Simulation summary

a dielectric-dependent hybrid + SOC gives the interface of β-Al0.5In0.25Ga1.25O3 with β-Al1.5Ga0.5O3 (substrate: β-Al1.5In0.25Ga0.25O3(−201)) (remark: this method failed a lab check: barrier for holes) a VBO (β-Al0.5In0.25Ga1.25O3 − β-Al1.5Ga0.5O3) of 0.603 eV.
HSE06 + SOC predicts that Al0.8125Ga0.1875P/Zn0.75Mg0.25S on In0.0625Ga0.9375P(110) has a VBO (Al0.8125Ga0.1875P − Zn0.75Mg0.25S) of 1.003 eV, a calculated E_g(Al0.8125Ga0.1875P) of 2.245 eV and a calculated E_g(Zn0.75Mg0.25S) of 3.534 eV.